Calculated properties

[PBEsol+DMFT] Ba2RhPdGa in P4/nmm: Sommerfeld constant = 6.890 mJ/(mol K²)
[PBEsol+DMFT] Ti4Fe2IrRh in P4/mmm: Sommerfeld constant = 36.376 mJ/(mol K²)
[PBEsol+DMFT] Co8N in Fm-3m: Sommerfeld constant = 133.56 mJ/(mol K²)
[r2SCAN meta-GGA] Fe2Pd3Pt4 in C2/m: energy above the convex hull = 16 meV atom⁻¹, E_coh = 5.15 eV per atom, total DOS at the Fermi energy = 0.71 per eV per atom, γ_bare = 15.12 mJ/(mol K²), mass per unit volume = 15.29 g/cm^3, formation energy with SOC = -0.209 eV per atom
[r2SCAN, harmonic] TaZn5 in Cmmm, element: Zn: edge wavenumber ratio ν_high/ν_low for the first gap in the r2SCAN lattice vibration spectrum (1 in the absence of a gap) = 1, zero-point energy EZP from r2SCAN phonons = 26.7 meV atom⁻¹, r2SCAN vibrational entropy at 298 K = 216.6 J/(mol K), Zn phonon band center from r2SCAN = 146 1/cm, mean force constant of Zn (r2SCAN) = 90 N/m, r2SCAN rms vibrational amplitude of Zn per Cartesian direction at 0 K = 0.0448 Å
[r2SCAN meta-GGA] SrAl2As2O7 in R32: vibrational contribution to the entropy at 50 K = 23 J/(mol K), vibrational contribution to the entropy at 100 K = 71 J/(mol K), vibrational contribution to the entropy at 200 K = 163 J/(mol K), vibrational contribution to the entropy at 298 K = 241 J/(mol K), vibrational contribution to the entropy at 600 K = 413 J/(mol K), vibrational contribution to the entropy at 1000 K = 556 J/(mol K)
[r2SCAN meta-GGA] perovskite CsCaH3 in Pm-3m: constant-volume heat capacity at 50 K = 26.0 J/(mol K), constant-volume heat capacity at 100 K = 41.5 J/(mol K), constant-volume heat capacity at 200 K = 63.5 J/(mol K), constant-volume heat capacity at 298 K = 81.0 J/(mol K), constant-volume heat capacity at 600 K = 107.5 J/(mol K), constant-volume heat capacity at 1000 K = 117.5 J/(mol K)
[r2SCAN meta-GGA] Y2RhGa in P4/mmm: energy above the convex hull = 61 meV atom⁻¹, E_coh = 4.89 eV per atom, total DOS at the Fermi energy = 0.55 per eV per atom, γ_bare = 5.24 mJ/(mol K²), mass per unit volume = 6.79 g/cm^3
[r2SCAN meta-GGA] VPd2Au5 in Pbam: energy above the convex hull = 0.0 meV atom⁻¹, E_coh = 3.90 eV per atom, total DOS at the Fermi energy = 0.33 per eV per atom, γ_bare = 6.16 mJ/(mol K²), mass per unit volume = 15.68 g/cm^3, formation energy with SOC = -0.161 eV per atom
[r2SCAN+U] AgFe(CO3)2 in R-3: vibrational contribution to the entropy at 50 K = 16 J/(mol K), vibrational contribution to the entropy at 100 K = 52 J/(mol K), vibrational contribution to the entropy at 200 K = 123 J/(mol K), vibrational contribution to the entropy at 298 K = 180 J/(mol K), vibrational contribution to the entropy at 600 K = 309 J/(mol K), vibrational contribution to the entropy at 1000 K = 421 J/(mol K)
[r2SCAN, harmonic, at constant volume] TaC in P6_3/mmc: r2SCAN harmonic phonon heat capacity at 298 K = 36.4 J/(mol K); vs experiment: TaC (Fm-3m): heat capacity 8.764 cal/(mol K) (extrapolated to 298.15 K; 6.26% total carbon, free carbon content uncertain, low-temperature calorimetry)
[r2SCAN+rVV10] Hf2ZrS6 in C2/m: vibrational contribution to the entropy at 50 K = 30.6 J/(mol K), vibrational contribution to the entropy at 100 K = 83.7 J/(mol K), vibrational contribution to the entropy at 200 K = 186.3 J/(mol K), vibrational contribution to the entropy at 298 K = 262.8 J/(mol K), vibrational contribution to the entropy at 600 K = 411.3 J/(mol K), vibrational contribution to the entropy at 1000 K = 524.7 J/(mol K)